Computed values

Formula; Method; Remark; Workfunction of the detached gate metal [eV]; Unrelaxed work of separation [J/m^2]
TcTi on amorphous HfO2; r2SCAN; a learned potential made the glass; 3.816; 3.240
crystalline Ta–a-ZrO₂ interface, with 7 interfacial O atoms per nm²; r2SCAN; a learned potential made the glass; 5.073; 2.785
SrV–a-HfO₂ interface; r2SCAN; a learned potential made the glass; 2.694; 2.575
crystalline Hf3MoC4 on amorphous ZrO2 with 2 O/nm² between them; r2SCAN; a learned potential made the glass; 5.392; 4.164
crystalline Zr₃W–a-Al₂O₃ interface; r2SCAN; a learned potential made the glass; 3.672; 3.853
Os3Ir on amorphous HfO2; r2SCAN; a learned potential made the glass; 4.922; 2.220
Ta₃Pt–a-Al₂O₃ interface; r2SCAN; a learned potential made the glass; 4.11; 2.88
crystalline MoNb–a-HfO₂ interface; r2SCAN; a learned potential made the glass; 4.452; 2.690